Simulation summary

Q: What does LDA give for Zn₂CuPd₃ (P4/mmm, tetragonal)?
A: The cell volume is 77.98 Å³ and the number of formula units Z is 1.

Task: estimate the r2SCAN result for Al₄Pd₃NiLa₂ (P4̄m2, tetragonal).
Answer: cell volume 192.8 Å³ and number of atoms in the cell 10

Q: What does MACE-MPA-0 (machine-learned potential) give for PtMoWSi₃ (Amm2, orthorhombic)?
A: The cell volume (Z = 2) is 171.6 Å³ and the volume per atom is 14.30 Å³.

Q: What does LDA give for Ti₂S (P6₃/mmc, hexagonal)?
A: The cell volume (6 atoms) is 90.92 Å³.

Q: What does EAM (force field) give for Fe (Im3̄m, cubic)?
A: The cell volume (2 atoms) is 23.27 Å³.

Q: What does r2SCAN give for La₂NaSi₂Te₂ (R3̄m, rhombohedral)?
A: The cell volume (hexagonal axes) is 598.1 Å³ and the number of atoms in the cell is 21.

Task: estimate the HSE06 result for ordered Cd₀.₂Hg₀.₄Zn₀.₄Te (I4̄m2, tetragonal).
Answer: cell volume 654.1 Å³, number of atoms in the cell 20 and volume per atom 32.70 Å³

Q: What does PBE+D3(BJ) give for MoSeS (P3̄m1, trigonal)?
A: The cell volume is 110.9 Å³ and the number of formula units Z is 2.

Task: estimate the r2SCAN result for PbCa₂Ge₂ (P4/mbm, tetragonal).
Answer: cell volume (Z = 2) 255.3 Å³

Task: estimate the r2SCAN result for Al₂TbSi₂ (P3̄m1, trigonal).
Answer: cell volume 100.2 Å³ and number of formula units Z 1

Task: estimate the PBEsol result for GaAl₂Ru₆B₆ (C2/m, monoclinic).
Answer: cell volume (Z = 2) 313.6 Å³ and volume per atom 10.45 Å³

Task: estimate the r2SCAN+D3(BJ) result for ordered Sn₀.₅Ge₀.₅SSe (Pm, monoclinic).
Answer: cell volume (6 atoms) 137.8 Å³

Q: What does r2SCAN give for FrPtH (Cmcm)?
A: The cell volume is 328.0 Å³ and the number of atoms in the cell is 12.

Task: estimate the r2SCAN+rVV10 result for Be₄Zr₃As (R3̄m, rhombohedral).
Answer: cell volume (hexagonal axes) 362.4 Å³, number of atoms in the cell 24 and volume per atom 15.10 Å³

Q: What does PET-OMAD-S (machine-learned potential) give for SrGeSe₂ (Cm, monoclinic)?
A: The cell volume (8 atoms) is 216.9 Å³.

Q: What does PBEsol give for Ni2PtAg3Bi6 (R-3)?
A: The cell volume (hexagonal axes, 36 atoms) is 812.8 Å³.